Crystal & Symmetry & Case & Functional & Remark & Surface energy per unit area [J/m^2] \\
\hline
MoP2S2 & P3m1 & (11-20) surface & r2SCAN+rVV10 & - & 1.59 \\
Mn-Fe compound MnFe4 & Fmmm & (102)-oriented surface & r2SCAN meta-GGA & - & 2.24 \\
strontium indium aluminum germanide SrInAlGe2 & P3m1 & (11-20)-oriented surface, d_slab = 4.4 Å & optB88-vdW & doubtful: it includes the strain energy of another functional's geometry & 0.71 \\
bismuth manganese scandium oxide Bi2MnScO6 & C2/c & (110)-oriented surface & r2SCAN meta-GGA & may be polar & 0.99 \\
AgVOF4 & P21/c & (001)-oriented surface, top layer F, then O & r2SCAN meta-GGA & - & 0.20 \\
Hg3P2I2 & R-3m & (11-20)-oriented surface & r2SCAN+rVV10 & perhaps lowered by a distortion & 0.37 \\
C18H6Ca3O12 & R-3 & (01-15)-oriented surface, top layer O (out of CO3), then CO2 (out of CO3), H and HC3O & r2SCAN+rVV10 & - & 0.44 \\
sodium molybdenum arsenide NaMoAs2 & P-6m2 & (11-20)-oriented surface & r2SCAN+rVV10 & - & 0.67 \\
calcium selenogallate (CaGa2Se4) & Fddd & (112)-oriented surface & r2SCAN meta-GGA & - & 0.40 \\
titanium vanadium oxide Ti4V2O9 & P-3c1 & (11-23)-oriented surface & r2SCAN meta-GGA & - & 1.53 \\
CrThS3 & Pnma & (111) surface & r2SCAN+rVV10 & - & 1.03 \\
CsTlSn2S3 & C2 & (100) surface & r2SCAN+rVV10 & - & 0.27 \\